[PBEsol+DMFT] V2W (Fd-3m, #227): Sommerfeld coefficient γ = 4.248 mJ/(mol K²)
[PBEsol+DMFT] Cu3TiSc2 (Cmmm, #65): Sommerfeld coefficient γ = 24.222 mJ/(mol K²)
[r²SCAN] BaSi2 (P6/mmm, #191): E_hull = 63 meV per atom, crystal binding energy relative to isolated atoms = 4.18 eV/atom, total density of states (TDOS) at EF = 0.62 per eV per atom, unrenormalized Sommerfeld coefficient γ0 = 4.38 mJ/(mol K²), ρ_calc = 4.25 g/cm^3; vs experimental value: BaSi2 (orthorhombic BaSi2 type, Pnma): density = 3.54 g/cm³
[r²SCAN] Cu5ZnGe (C2/c): E_hull = 56 meV per atom, crystal binding energy relative to isolated atoms = 3.53 eV/atom, total density of states (TDOS) at EF = 0.26 per eV per atom, unrenormalized Sommerfeld coefficient γ0 = 4.34 mJ/(mol K²), ρ_calc = 8.58 g/cm^3
[PBEsol+DMFT] Ti2SrC2 (I4/mmm, #139): Sommerfeld coefficient γ = 6.205 mJ/(mol K²)
[PBEsol+DMFT] SnRh2V (I4/mmm, #139): Sommerfeld coefficient γ = 43.32 mJ/(mol K²)
[r²SCAN] Ag2Au2Zn5 (C2/m): E_hull = 68 meV per atom, crystal binding energy relative to isolated atoms = 2.30 eV/atom, total density of states (TDOS) at EF = 0.24 per eV per atom, unrenormalized Sommerfeld coefficient γ0 = 4.95 mJ/(mol K²), ρ_calc = 10.89 g/cm^3, spin-orbit-corrected formation energy per atom = -0.089 eV/atom
[r2SCAN+rVV10] amorphous Si81Li12B7 oxide (remark: a learned potential made the glass): vibrational entropy (300 K) = 1.72 k_B per atom, zero-point energy per atom = 104 meV per atom
[r²SCAN] Al5InSr3Ba2 (P-6m2, #187): E_hull = 0.0 meV per atom, crystal binding energy relative to isolated atoms = 3.06 eV/atom, total density of states (TDOS) at EF = 0.67 per eV per atom, unrenormalized Sommerfeld coefficient γ0 = 17.3 mJ/(mol K²), ρ_calc = 3.88 g/cm^3
[r²SCAN] CoPd5As (P4/mmm): E_hull = 16 meV per atom, crystal binding energy relative to isolated atoms = 4.23 eV/atom, total density of states (TDOS) at EF = 0.29 per eV per atom, unrenormalized Sommerfeld coefficient γ0 = 4.83 mJ/(mol K²), ρ_calc = 10.34 g/cm^3
[r²SCAN] La8O5N3 (R-3m, #166): E_hull = 1 meV per atom, crystal binding energy relative to isolated atoms = 6.30 eV/atom, total density of states (TDOS) at EF = 0.29 per eV per atom, unrenormalized Sommerfeld coefficient γ0 = 10.7 mJ/(mol K²), ρ_calc = 7.28 g/cm^3
[GGA-PBEsol] MgYAg2 (Fm-3m): lowest q = 0 optical phonon frequency ν_opt (minus sign if imaginary) = 74.94 cm^-1, average linear thermal expansion coefficient at 300 K = 16.00 ppm/K, heat-capacity-weighted average of the mode Grüneisen parameters at 300 K = 1.803, Cp at 300 K = 100.80 J/(mol K), entropy at 298.15 K = 170.92 J/(mol K)
[PBEsol+DMFT] PdPt4MgSb (P4/mmm, #123): Sommerfeld coefficient γ = 5.264 mJ/(mol K²)
[r²SCAN] Ni12GdB6 (Cmc2_1, #36): E_hull = 0.0 meV per atom, crystal binding energy relative to isolated atoms = 5.50 eV/atom, total density of states (TDOS) at EF = 0.44 per eV per atom, unrenormalized Sommerfeld coefficient γ0 = 19.9 mJ/(mol K²), ρ_calc = 8.13 g/cm^3
[r2SCAN, harmonic, at constant volume] Ti4N5 (I4/m): CV(298 K) from r2SCAN harmonic phonons = 161.1 J/(mol K)
[r²SCAN] PdNi3TiHf2As4 (Pm, #6): E_hull = 24 meV per atom, crystal binding energy relative to isolated atoms = 5.05 eV/atom, total density of states (TDOS) at EF = 0.13 per eV per atom, unrenormalized Sommerfeld coefficient γ0 = 3.4 mJ/(mol K²), ρ_calc = 9.43 g/cm^3, spin-orbit-corrected formation energy per atom = -0.776 eV/atom
[r2SCAN, quasi-harmonic to first order, at constant pressure, with the electrons' part, if any] CoO2 (Pnma, #62): heat capacity at constant pressure at 300 K (r2SCAN) = 50.1 J/(mol K)
[PBEsol+DMFT] FeVAs2 (Pmc2_1, #26): Sommerfeld coefficient γ = 44.00 mJ/(mol K²)
[r²SCAN] AlGaCuIr (Cmme, #67): E_hull = 17 meV per atom, crystal binding energy relative to isolated atoms = 4.92 eV/atom, total density of states (TDOS) at EF = 0.09 per eV per atom, unrenormalized Sommerfeld coefficient γ0 = 0.80 mJ/(mol K²), ρ_calc = 10.93 g/cm^3, spin-orbit-corrected formation energy per atom = -0.544 eV/atom
[r2SCAN+rVV10] Pt(SO4)2 (C2/m): Cv (T = 50 K) = 32 J/(mol K), Cv (T = 100 K) = 69 J/(mol K), Cv (T = 200 K) = 130 J/(mol K), Cv (T = 298 K) = 172 J/(mol K), Cv (T = 600 K) = 233 J/(mol K), Cv (T = 1000 K) = 257 J/(mol K)
[r2SCAN+rVV10, quasi-harmonic to first order, at constant pressure, with the electrons' part, if any] alpha-SnTe: heat capacity at constant pressure at 300 K (r2SCAN) = 49.6 J/(mol K); vs experimental value: SnTe (Fm-3m): heat capacity = 51.5 J/(mol K) (298.15 K)
[r²SCAN] CaLaPdSi2 (C2/m): E_hull = 25 meV per atom, crystal binding energy relative to isolated atoms = 4.74 eV/atom, total density of states (TDOS) at EF = 0.47 per eV per atom, unrenormalized Sommerfeld coefficient γ0 = 5.60 mJ/(mol K²), ρ_calc = 4.93 g/cm^3
[r2SCAN+rVV10] V2MnTl2Se6 (C2/m, #12): E_hull = 37 meV per atom, crystal binding energy relative to isolated atoms = 3.87 eV/atom, total density of states (TDOS) at EF = 0.33 per eV per atom, unrenormalized Sommerfeld coefficient γ0 = 8.7 mJ/(mol K²), ρ_calc = 6.48 g/cm^3, spin-orbit-corrected formation energy per atom = -0.729 eV/atom
[r2SCAN+rVV10] orthorhombic PdS2 (Pbca, #61): vib. entropy (50 K) = 8.7 J/(mol K), vib. entropy (100 K) = 25.2 J/(mol K), vib. entropy (200 K) = 56.7 J/(mol K), vib. entropy (298 K) = 81.3 J/(mol K), vib. entropy (600 K) = 129.9 J/(mol K), vib. entropy (1000 K) = 167.1 J/(mol K); vs experimental value: standard entropy = 79 J/(mol K) (298 K)
[r²SCAN] Co13Fe2 (P-1, #2): E_hull = 54 meV per atom, crystal binding energy relative to isolated atoms = 4.72 eV/atom, total density of states (TDOS) at EF = 0.66 per eV per atom, unrenormalized Sommerfeld coefficient γ0 = 23.6 mJ/(mol K²), ρ_calc = 8.87 g/cm^3
[r²SCAN] Hf4CN3 (Pm-3m, #221): vib. entropy (50 K) = 12.0 J/(mol K), vib. entropy (100 K) = 48.8 J/(mol K), vib. entropy (200 K) = 118.4 J/(mol K), vib. entropy (298 K) = 175.2 J/(mol K), vib. entropy (600 K) = 296.8 J/(mol K), vib. entropy (1000 K) = 394.4 J/(mol K)
[r²SCAN] Ga5Pd5Y2 (Pmmm, #47): E_hull = 27 meV per atom, crystal binding energy relative to isolated atoms = 4.38 eV/atom, total density of states (TDOS) at EF = 0.47 per eV per atom, unrenormalized Sommerfeld coefficient γ0 = 13.3 mJ/(mol K²), ρ_calc = 8.43 g/cm^3
[r²SCAN] ZnAg2 (C2/m, #12): E_hull = 16 meV per atom, crystal binding energy relative to isolated atoms = 2.43 eV/atom, total density of states (TDOS) at EF = 0.27 per eV per atom, unrenormalized Sommerfeld coefficient γ0 = 1.89 mJ/(mol K²), ρ_calc = 9.64 g/cm^3
[r²SCAN] Zr2N2Se (P63/mmc): Cv (T = 50 K) = 15.5 J/(mol K), Cv (T = 100 K) = 46.5 J/(mol K), Cv (T = 200 K) = 81.5 J/(mol K), Cv (T = 298 K) = 99.5 J/(mol K), Cv (T = 600 K) = 117.0 J/(mol K), Cv (T = 1000 K) = 122.0 J/(mol K)
[r²SCAN] Co4ZrSc5 (P4/mmm, #123): E_hull = 35 meV per atom, crystal binding energy relative to isolated atoms = 4.70 eV/atom, total density of states (TDOS) at EF = 0.49 per eV per atom, unrenormalized Sommerfeld coefficient γ0 = 11.6 mJ/(mol K²), ρ_calc = 5.33 g/cm^3
[r²SCAN] Mn3Sr8N8 (C2/m, #12): E_hull = 17 meV per atom, crystal binding energy relative to isolated atoms = 4.13 eV/atom, total density of states (TDOS) at EF = 0.24 per eV per atom, unrenormalized Sommerfeld coefficient γ0 = 10.6 mJ/(mol K²), ρ_calc = 4.46 g/cm^3
[r2SCAN+rVV10] a-Si0.3Sn0.27Ga0.23In0.2O1.785 (remark: a learned potential made the glass): vibrational entropy (300 K) = 2.21 k_B per atom, zero-point energy per atom = 79.0 meV per atom